Computed values

compound & symmetry & system & functional & remark & result \\
\hline
glassy HfBaON (26.3 at.% Hf, 16.8 at.% Ba, 31.9 at.% O and 25 at.% N) & - & - & r²SCAN+rVV10 & a learned potential made the glass & vibrational entropy at 300 K 3.08 k_B per atom; zero-point energy 57.5 meV/atom \\
CoOsZr₂ & R3̄m, No. 166 & biaxially strained by -1.5% in the (110) plane & PBEsol+DMFT & not the ground state & electronic heat capacity coefficient γ 17.288 mJ/(mol K²) \\